Computed values

compound; symmetry; system; functional; remark; surface energy [J/m2]
(010) MnSn2NbO8 surface; Cmmm, No. 65; 2 O termination above MnSn2NbO4; r2SCAN+U; -; 1.08
(111) Cs9TaAs8I6 surface; P4, No. 75; -; r2SCAN+rVV10; perhaps lowered by a distortion; 0.20
(110) monoclinic Cu2SiS3 surface; -; -; DFT-r2SCAN; -; 0.42
(501) Ni3Pt4 surface; Immm, No. 71; -; DFT-r2SCAN; -; 1.91
FeCoSi; Pnma; (012) surface; DFT-r2SCAN; -; 1.90
(10-1) NbSe3 surface; P21/m, No. 11; Se termination above 2 Se; r2SCAN+rVV10; -; 0.20
(311) L12 Fe3Ge surface; -; 6.5 Å film; DFT-HSE06; doubtful: it includes the strain energy of another functional's geometry; 1.93
(102) B surface; Pnnm, No. 58; -; DFT-r2SCAN; -; 2.58
(100) zincblende Ge0.5Si0.5 surface; F-43m, No. 216; -; DFT-r2SCAN; may be polar; 1.33
(101) Zr4NiP surface; P4/mcc, No. 124; 4.1 Å film; DFT-HSE06; doubtful: it includes the strain energy of another functional's geometry; 1.76
Zr4NbZn5; P4/mmm; (110) surface, 9.5 Å film; optB88-vdW; doubtful: it includes the strain energy of another functional's geometry; 1.69
(013) Y2Ge5 surface; Pmmn, No. 59; -; DFT-r2SCAN; -; 0.92
(011) SrGe2O5 surface; C2/c, No. 15; O termination above O, O and SrO; DFT-r2SCAN; -; 1.05
(111) TiBi2 surface; Fddd, No. 70; Bi termination above 2 Bi; DFT-r2SCAN; -; 0.59
(001) CaIn2Bi surface; P4/nmm, No. 129; -; r2SCAN+rVV10; -; 0.33
(111) SrBeF4 surface; Pnma, No. 62; -; DFT-r2SCAN; -; 0.57
(01-12) Na3PO3S surface; R3c, No. 161; -; DFT-r2SCAN; may be polar; 0.86
(201) Na2MgPb surface; P4/nmm, No. 129; -; DFT-r2SCAN; -; 0.40
(310) Sc5GeTe4 surface; I4/m, No. 87; -; DFT-r2SCAN; -; 0.49
(012) BiN2F3 surface; P21/m, No. 11; Bi termination above NF; r2SCAN+rVV10; -; 0.21
(110) TaMo surface; Cmmm, No. 65; -; DFT-r2SCAN; -; 3.17
(113) CaCu10Zn2 surface; Fmmm, No. 69; -; DFT-r2SCAN; -; 1.42
(100) In8TiSi7O28 surface; Cm, No. 8; -; DFT-r2SCAN; -; 1.20
(100) WRh2Cu surface; I4/mmm, No. 139; 9.6 Å film; DFT-PBEsol; -; 2.97